Calculated properties

Hf3TiSe7Te (P3m1, no. 156) by TM (remark: doubtful: it includes the strain energy of another functional's geometry) -> ΔHf -1.3 eV/atom
AlGeAsO6 (Pc, no. 7) by G0W0 with spin-orbit coupling -> calculated band gap Eg 4.3 eV
Bi3CoO7 (Ama2, no. 40) by r2SCAN+U -> static dielectric constant 26
alpha-Mg2P2O7 (P21/c) by HSE -> calculated band gap Eg 7.3 eV